Simulation summary

* barium neodymium niobate in C2/m, monoclinic: GGA-PBE (remark: other calculations of this phase find no net moment) net moment per formula unit 3.0 μB
* Li4Cu6PS5 in P-6m2: r²SCAN net moment per formula unit 0.00 μB
* Mo2Te3Se in P3m1, trigonal: r2SCAN+rVV10 net moment per formula unit 0.00 μB
* DyPtGa in Pnma, orthorhombic: HSE (remark: other calculations of this phase find no net moment) net moment per formula unit 5.14 μB
* BaNbS3 in P63/mmc, hexagonal: r2SCAN+rVV10 net moment per formula unit 0.00 μB
* CuAu-ordered copper indium telluride: r2SCAN+rVV10 net moment per formula unit 0.00 μB
* honeycomb layered Na3Co2SbO6: r2SCAN+U net moment per formula unit 6.0 μB
* Sc2Be15Zn2 in R-3m: GGA-PBE net moment per formula unit 0.00 μB
* Nb14Pd7Mo8Se8S32 in R3m: r²SCAN (remark: the magnetic order is undecided) net moment per formula unit 2.52 μB
* La5Ni2Al3 in Cmcm, orthorhombic: r²SCAN net moment per formula unit 0.00 μB
* HfTi2Al2N2 in P-3m1, trigonal: r²SCAN net moment per formula unit 0.00 μB
* HfNiB in F-43m, cubic: GGA-PBE net moment per formula unit 0.00 μB